DFT results

| compound | space group | case | method | remark | result |
|---|---|---|---|---|---|
| Ba5Nb3O15Sr2 | I4 | - | r2SCAN | - | volume 15.6 Å³ per atom |
| BPt | R-3m | oxygen interstitial defect | r2SCAN | - | volume that one added O atom takes up 15.9 Å³; change of the cell's net moment with one O atom added 0.00 μB |
| ZrCrB | P4/nmm | - | r2SCAN | - | absorption of a small sphere in water (400 to 700 nm) 13 μm²/μm³; absorption of a small sphere in water (700 to 1350 nm) 3.7 μm²/μm³ |
| FeSb2Se4 | C2/m | - | r2SCAN+rVV10 | - | hole density of states mass 3.9 m_e; effective density of valence states at 300 K 1.9e+20 per cm³; distance to the next valence band of its spin 0.19 eV |
| Fe4PtTa | F-43m | - | r2SCAN | - | reflectance (450 nm) 58 %; reflectance (550 nm) 59 %; reflectance (633 nm) 59 %; reflectance (650 nm) 60 % |
| AgInO8W2 | P2/c | - | r2SCAN | - | energy of formation -1.98 eV per atom |
| Ca2CoTiO6 | P21/c | - | r2SCAN+U | - | log moment slope with log volume 1.86; hydrostatic bulk modulus 191 GPa |
| AuCu3-type LuPt3 | - | - | HSE06 | - | net moment 0.09 μB per atom |
| Fe5H30Mg6Mn3V | P1 | - | r2SCAN | - | energy of formation -0.22 eV per atom |
| K4Pt2SeTe3 | Cm | +0.8% biaxial strain in the (100) plane | r2SCAN | - | volume 31.7 Å³ per atom |
| Sr2PdAu4Ga3 | P-4m2 | - | r2SCAN | - | energy of formation -0.61 eV per atom |
| Mn2NSi | P63/mmc | - | r2SCAN | - | bulk modulus 108 GPa |
| BaP2Pt2 | P4/nmm | - | r2SCAN | - | reflectance (450 nm) 41 %; reflectance (550 nm) 46 %; reflectance (633 nm) 46 %; reflectance (650 nm) 47 % |
| tungsten bronze Ba3Nb4O15Zr | P4bm | - | r2SCAN | - | quadrupole coupling size (Nb) 71.9 MHz; highest NQR line (Nb) 12.0 MHz |
| AsMnO6Pd | C2/c | - | r2SCAN+U | - | mean phonon frequency 418 cm-1; Debye temperature of the mean phonon frequency 802 K; widest phonon gap 24 cm-1; zero point energy 77.8 meV/atom; isochoric specific heat at 298 K 0.478 J/(g K) |
| BaCuFO4P (010) surface | P212121 | terminated by half a layer of O over half a layer of O, Cu, O, P, F, BaO, BaO, F, P, O, Cu, 2 O, 2 O and Cu | r2SCAN | - | calculated gap at face 1.13 eV |
| AlO5ScSi | P21/c | - | r2SCAN | - | volume 12.7 Å³ per atom |
| KP2S6Sb | P21 | - | r2SCAN | - | shear modulus 9 GPa; Young's modulus 22 GPa |
| AuMn2S4 | Fd-3m | - | r2SCAN | - | elastic constant (C11) 95.0 GPa; elastic constant (C12) 81.6 GPa; elastic constant (C44) 34.9 GPa |
| MgO | - | complex of a vacant oxygen site and a substitutional sodium impurity at the magnesium site | PBE0 | - | transition level above valence band (+1/0) 3.51 eV; transition level above valence band (0/-1) 4.81 eV |
| CuGaOS | P21/c | copper-on-gallium antisite defect, in the growth that favours it most | r2SCAN with HSE06 band edges | further charges may be stable | formation energy with Fermi level at valence band top (charge -1) 1.55 eV; formation energy with Fermi level at valence band top (charge -2) 2.92 eV |
| Ge2PtRhSr | I-4m2 | - | r2SCAN | elastically unstable | density 9.14 g/cm³ |
| half-Heusler ScNiSb | F-43m | - | r2SCAN | - | relative energy of the PbFCl-type form 182 meV per atom |
| AgAlPdPt | I4/mmm | on the lattice of PdPtAgGa | r2SCAN | - | lowest optical phonon at the zone centre (negative if imaginary) 82.66 cm⁻¹ |
| orthorhombic Ca2Ge | - | - | GW (G0W0@r2SCAN) | - | calculated least direct gap 0.95 eV; quasiparticle weight at valence top 0.73; quasiparticle weight at conduction bottom 0.74; calculated band gap with spin-orbit coupling 0.95 eV; calculated least direct gap with spin-orbit coupling 0.95 eV |
| Fe2SSe3 | Pm | - | r2SCAN | - | electron Frohlich coupling 0.317; electron polaron binding 13 meV; electron polaron mass 2.0 m_e; hole Frohlich coupling 0.194; hole polaron binding 8.2 meV; hole polaron mass 0.79 m_e |
| MgPo | F-43m | - | r2SCAN+rVV10 | - | bulk modulus 33 GPa |
| Cu5In | C2/m | - | r2SCAN | - | nearest neighbours (Cu–Cu) 2.52 Å; nearest neighbours (Cu–In) 2.66 Å |
| Sc2HfAg | P4/mmm | - | r2SCAN | - | unscreened plasma energy of free electrons 3.80 eV; least unscreened plasma energy over polarisations 2.95 eV; lowest plasmon 12.69 eV; plasmonic quality −ε1/ε2 at 633 nm 0.40; sunlight absorbed by an opaque piece 40 %; daylight through a 10 nm film 33 % |
| N6TaTiZr4 | Amm2 | - | PBEsol | - | calculated band gap 0.00 eV |
| CeLi4O4 | Cmcm | - | r2SCAN | - | mean Bader basin volume (Li) 2.9 Å³; mean Bader basin volume (Ce) 17.4 Å³; mean Bader basin volume (O) 16.9 Å³ |
| AlAs2In5Sb4 | P3m1 | -1% biaxial strain in the (0001) plane | r2SCAN+SOC | - | volume 31.5 Å³ per atom |